Crystal; Method; Remark; Vibrational entropy S_vib at 300 K [k_B per atom]; Vibrational zero-point energy [meV per atom]
a-Fe0.68Nb0.16B0.16; r²SCAN; a learned potential made the glass; 3.24; 45.0